Computed values

1. Ag3BrI2 (Imm2): r2SCAN meta-GGA volume of the conventional unit cell (Z = 2) 404.3 Å³